formula, space group, system, method, remark, cleavage energy [J/m^2]
SnTe2Zn, R3m, "two-dimensional crystal, 2-layer slab", PBE+D3(BJ), -, 0.4
W4SSe7, Cm, "sheet, 1 layer", SevenNet-l3i5+D3(BJ) (machine-learned potential), -, 0.6
S8SiSn3, C2/m, "two-dimensional crystal, 2-layer slab", PBE+D3(BJ), -, 0.3
GaS, R-3m, "sheet, 3 layers", PBE+D3(BJ), -, 0.3
STeW, R3m, "two-dimensional crystal, 3-layer slab", PET-OMat-S+D3(BJ) (machine-learned potential), -, 0.6
BiScSe2Te, R3m, "two-dimensional crystal, 1 layer thick", optB88-vdW, -, 0.4
SnSb2Te4, R-3m, "sheet, 1 layer", rev-vdW-DF2, doubtful, 0.4
SbSe2Te2Ti, Pm, "two-dimensional crystal, 1 layer thick", PBE+D3(BJ), -, 0.5
GeSe6Sn2, P-31m, "two-dimensional crystal, 1 layer thick", PBE+D3(BJ), -, 0.4
rhombohedral Sb2Se3, -, "two-dimensional crystal, 2-layer slab", PBE+D3(BJ), -, 0.4
In2SeS, P3m1, "sheet, 1 layer", PBE+D3(BJ), -, 0.3
3R-MoS2, R3m, "sheet, 2 layers", SevenNet-l3i5+D3(BJ) (machine-learned potential), -, 0.6
MoSeTe, P63mc, "two-dimensional crystal, 3-layer slab", DFT-LDA, -, 0.3
Janus SSeSn, -, "two-dimensional crystal, 2-layer slab", DFT-LDA, -, 0.2
Pt2STe, R3m, "two-dimensional crystal, 1 layer thick", PBE+D3(BJ), -, 1.0
Ga2SeTe, P3m1, "two-dimensional crystal, 3-layer slab", PBE+D3(BJ), -, 0.3
HfSeTe, P3m1, "sheet, 4 layers", PBE+D3(BJ), -, 0.5
GeSeSnTe, Pm, "two-dimensional crystal, 3-layer slab", r²SCAN+rVV10, -, 0.5
BrZr, R-3m, "two-dimensional crystal, 2-layer slab", rev-vdW-DF2, -, 0.3
O4PSb, P21/m, "two-dimensional crystal, 2-layer slab", MACE-MPA-0+D3(BJ) (machine-learned potential), -, 0.6
TiS2, P-3m1, "sheet, 5 layers", DFT-LDA, -, 0.4
Hf2SSe5Zr, Cm, "two-dimensional crystal, 1 layer thick", r²SCAN+D3(BJ), -, 0.3
GeSSe, P3m1, "two-dimensional crystal, 1 layer thick", PBE+D3(BJ), -, 0.4
CdCl2, R-3m, "sheet, 5 layers", PBE+D3(BJ), -, 0.2